Calculated properties

rhombohedral Pb4SnTeS4 (R3m, no. 160), (11-20) surface plane
functional: r2SCAN+rVV10
remark: perhaps lowered by a distortion
surface energy: 0.53 J/m2

diyttrium carbide electride (R-3m, no. 166), +4.5% shear strain between [11-20] and [1-100]
functional: PET-OMat-S (machine-learned potential)
remark: without LO-TO splitting
top optical phonon: 388 cm-1

InAlSb2 (I-42d), at 600 K
functional: r2SCAN+rVV10
median free path (heat carriers): 290 nm
median speed (heat carriers): 2.1 km/s
median lifetime (heat carriers): 120 ps

tetragonal CuIn5 (P4/mmm, no. 123)
functional: r²SCAN
interband ε2 (3 eV): 4.5
interband ε2 (5 eV): 1.6

chalcopyrite CuGaSe2 (I-42d)
functional: r²SCAN
elastic constant C33: 96.8 GPa
elastic constant C44: 44.1 GPa
elastic constant C66: 44.5 GPa

rhombohedral KGeBi (R3m, no. 160)
functional: GGA-PBEsol
lowest optical phonon at the zone centre (negative if imaginary): 78.32 cm⁻¹

Y3Cu2In3 (P-62m)
functional: r²SCAN
states at the Fermi level: 0.52 per eV per atom

tetragonal gallium antimonide (P4_2/mnm, no. 136)
functional: r2SCAN+rVV10 shifted to the HSE06 gap
refractive index at long wavelengths: 3.55
electronic permittivity: 12.6
refractive index at 589 nm: 4.21
birefringence at long wavelengths: 0.154
birefringence at 589 nm: 0.264
onset of direct absorption at 1 per μm: 1.00 eV
lab value: GaSb (F-43m): electronic permittivity = 14.4 (table mostly at 300 K); GaSb (zincblende, F-43m): refractive index = 3.82 (at 1708 nm)

tetragonal Ag2MgSiTe4 (I-42m, no. 121)
functional: GGA-PBEsol
energy of formation: -0.22 eV/atom

hexagonal Ti6SiTe2 (P-62m, no. 189)
functional: r²SCAN
states at the Fermi level: 0.67 per eV per atom

MgS (F-43m), (210) surface, ending in half a plane of S over Mg, from the bulk band edges
functional: HSE
surface ionization energy: 7.38 eV

Mg2CdBr6 (C2/m)
functional: N12-SX
computed band gap: 4.57 eV

Y2ScAlN4 (I-4m2)
functional: GGA-PBEsol
onset of strong absorption (10 per μm): 1.391 eV
reflectance at 589 nm: 29.10 %
refractive index at 589 nm: 3.140
extinction coefficient at 589 nm: 0.760
refractive index at 193 nm: 2.444
extinction coefficient at 193 nm: 1.351

tetragonal Tl4OF2 (I-42m, no. 121)
functional: r2SCAN+rVV10
nearest neighbours (Tl–O): 2.39 Å
nearest neighbours (Tl–F): 2.61 Å

K2OsO4 (I4/mmm), (001) surface
functional: r²SCAN
adsorption energy of whole H2 in r2SCAN: -0.07 eV

Sc3Ir2Ga (P4/mmm)
functional: r²SCAN
reflectance (450 nm): 43 %
reflectance (550 nm): 52 %
reflectance (633 nm): 58 %
reflectance (650 nm): 59 %